Computed values

AgIn2PSe2 (space group I-4m2), magnesium dopant on an indium site, under the most favorable growth conditions for the defect
functional: r2SCAN+rVV10 with HSE06 band edges
midgap formation energy: 1.16 eV

CsIn4Br5 (space group I4/m)
functional: rev-vdW-DF2
electron effective mass: 0.60 m0

V3Cr13 (space group Amm2)
functional: DFT-r2SCAN
calculated bandgap: 0.00 eV

U3Ru2RhSn3 (space group P-6)
functional: DFT (LDA)
DOS within ~0.4 eV of EF: 2.014 states/eV per atom
spin polarization ratio near the Fermi energy: 62.83 %
highest spin magnetic moment among all atomic sites: 1.544 μ_B